Simulation summary

At the GGA-PBEsol level, Gd_Hf in t-HfO2 (1-in-8 replacement) shows a net spin magnetisation per cell of 6 μB and a maximum site-projected spin moment of 6.680 μB.
At the r²SCAN level, Au4 Ge3 Sr2 Zn1 [P-4m2] shows a calculated band gap including spin-orbit coupling of 0.00 eV.
According to PET-OMAD-S (machine-learned potential), stannite Cu2CdSnS4 [I-42m] (+2.4% strain along the [001] axis, no transverse cell relaxation) (remark: without LO-TO splitting) has a highest Γ-point phonon frequency of 322 cm^-1.
At the r²SCAN level, Ca1 Cu2 La1 [Amm2] shows a DOS at EF of 0.78 per eV per atom.